First-principles data

Ge3Li8Zn2 (R-3c, rhombohedral) / r2SCAN / average Bader charge of Li 0.85 e / average Bader charge of Zn -0.32 e / average Bader charge of Ge -2.05 e
LiSr2RuO6 (P21/c) / r2SCAN / average Bader charge of Li 0.90 e / average Bader charge of Sr 1.65 e / average Bader charge of Ru 2.35 e / average Bader charge of O -1.09 e
CsLaMnS3 (Cmcm, orthorhombic) / r2SCAN+rVV10 / average Bader charge of Cs 0.82 e / average Bader charge of La 1.90 e / average Bader charge of Mn 1.13 e / average Bader charge of S -1.28 e
Cu3Ga8Ni2 (Cmmm, orthorhombic) / r2SCAN / average Bader charge of Ni -0.61 e / average Bader charge of Cu -0.30 e / average Bader charge of Ga 0.26 e
C2H7GdO8S (P-1, triclinic) / r2SCAN+rVV10 / average Bader charge of Gd 2.33 e / average Bader charge of H 0.40 e / average Bader charge of C 0.80 e / average Bader charge of O -1.35 e / average Bader charge of S 4.09 e
B5La2Os2Re (C2, monoclinic) / r2SCAN / average Bader charge of La 1.52 e / average Bader charge of Re -0.04 e / average Bader charge of Os -0.51 e / average Bader charge of B -0.40 e
AgCa2Sn2 (C2/m, monoclinic) / r2SCAN / average Bader charge of Ca 1.38 e / average Bader charge of Ag -0.72 e / average Bader charge of Sn -1.02 e
GeSe4Zn2 (I-42m, tetragonal) / r2SCAN / average Bader charge of Zn 0.82 e / average Bader charge of Ge 1.04 e / average Bader charge of Se -0.67 e
Rb3AlF6 (C2/m) / r2SCAN / average Bader charge of Rb 0.91 e / average Bader charge of Al 2.63 e / average Bader charge of F -0.89 e
CaRh4Th (F-43m, cubic) / r2SCAN / average Bader charge of Ca 1.31 e / average Bader charge of Th 1.65 e / average Bader charge of Rh -0.74 e
AgCu3Ga4La2 (P-4m2, tetragonal) / r2SCAN / average Bader charge of La 1.54 e / average Bader charge of Cu -0.53 e / average Bader charge of Ag -0.60 e / average Bader charge of Ga -0.22 e
Al2AmTe4 (P4/nbm, tetragonal) / r2SCAN+rVV10 / average Bader charge of Al 1.99 e / average Bader charge of Am 1.36 e / average Bader charge of Te -1.33 e